First-principles data

DFT (r2SCAN) gives F substituting for O neighboring F substituting for O in cubic Y2O3 a binding energy (F_O^1+ + F_O^1+ → (F_O–F_O)^2+, energy cost of separating the pair) of -0.28 eV, a binding energy (F_O^0 + F_O^0 → (F_O–F_O)^0, energy cost of separating the pair) of 0.49 eV, a binding energy (F_O^1- + F_O^0 → (F_O–F_O)^1-, energy cost of separating the pair) of 0.38 eV and a binding energy (F_O^1- + F_O^1- → (F_O–F_O)^2-, energy cost of separating the pair) of -0.07 eV. PBE0 gives C substituting for Si neighboring C substituting for Si in alpha-quartz SiO2 (P3221) (remark: the host may rearrange around C_Si–C_Si(-2); some electrons of C_Si–C_Si(-2) may be the host's own; some electrons of C_Si(-2) may be the host's own; the host may rearrange around C_Si(-2)) a binding energy (C_Si^2- + C_Si^0 → (C_Si–C_Si)^2-, energy cost of separating the pair) of 1.62 eV.